| formula | space group | theory | result |
|---|---|---|---|
| ScZrRuGa | P4mm, no. 99 | r²SCAN | unit cell volume (4 atoms) 71.11 Å³ |
| NiSbO4 | I4_1md, no. 109 | r²SCAN | unit cell volume (24 atoms) 251.9 Å³ |
| CTe2 | Pbcn, no. 60 | HSE06+D3 | unit cell volume 463.3 Å³; number of atoms in the cell 12 |
| LaIr4Pb | F-43m, no. 216 | r²SCAN | unit cell volume 449.0 Å³; number of atoms in the cell 24; volume per atom 18.71 Å³ |
| ZnSiO3 | R32, no. 155 | MACE-MPA-0 (machine-learned potential) | unit cell volume (hexagonal axes, 30 atoms) 275.4 Å³; volume per atom 9.179 Å³ |
| ErBiW2O9 | Pnma, no. 62 | LAK | unit cell volume (Z = 4) 722.8 Å³ |
| YAuZnIn | F-43m | r²SCAN+rVV10 | unit cell volume (16 atoms) 322.6 Å³; volume per atom 20.16 Å³ |
| KSnAs | P6_3mc, no. 186 | r²SCAN+rVV10 | unit cell volume (6 atoms) 186.0 Å³; volume per atom 31.00 Å³ |
| Nb3Cd2 | Fmmm, no. 69 | r²SCAN | unit cell volume (20 atoms) 384.3 Å³ |
| Sr2Ca4P3At3 | C2/m, no. 12 | r²SCAN | unit cell volume 784.9 Å³; number of formula units Z 2 |
| TiVO4 | C2/m, no. 12 | r²SCAN | unit cell volume 280.0 Å³; number of formula units Z 4 |
| Ti2Ru3IrCo2 | Pmm2, no. 25 | r²SCAN | unit cell volume (Z = 1) 108.3 Å³ |